Computed values

+0.1%-strained GaSb
functional: VASP (mBJ)
spontaneous radiative recombination coefficient B: 0.873 10⁻¹⁰ cm³/s
log10 of the direct electron-electron-hole Auger recombination coefficient: -29.96 cm⁶/s
height of the lowest side valley (X or L): 0.161 eV

−2%-strained GaIn3Sb4
functional: VASP (HSE06, coarse mesh)
spontaneous radiative recombination coefficient B: 1.07 10⁻¹⁰ cm³/s
common logarithm of the Auger coefficient for the direct ehh process: -26.19 cm⁶/s
height of the lowest side valley (X or L): 0.174 eV

InSb at −0.3% strain
functional: VASP (HSE06, coarse mesh)
spontaneous radiative recombination coefficient B: 0.416 10⁻¹⁰ cm³/s
common logarithm of the Auger coefficient for the direct ehh process: -26.25 cm⁶/s
height of the lowest side valley (X or L): 0.682 eV